Crystal & Space group & Method & Lattice contribution to the thermal conductivity along a at room temperature (Boltzmann transport, r2SCAN functional) [W/m·K] & Lattice contribution to the thermal conductivity along b at room temperature (Boltzmann transport, r2SCAN meta-GGA) [W/m·K] & r2SCAN BTE lattice thermal conductivity along c at room temperature [W/m·K] & Phonon mean-free-path at a normalised accumulated thermal conductivity of 0.5 at room temperature (Peierls–Boltzmann equation, r²SCAN) [nm] & Isotope-pure κ$_{ph}$ at room temperature, averaged over directions (BTE, r2SCAN) [W/m·K] & Four-phonon scattering fraction for heat-carrying modes at room temperature from the Boltzmann transport equation with r2SCAN [%] \\
\hline
AgZn2InTe4 & I-42m & DFT-r2SCAN & 3.85 & 3.85 & 3.58 & 112.9 & 3.79 & 22.0 \\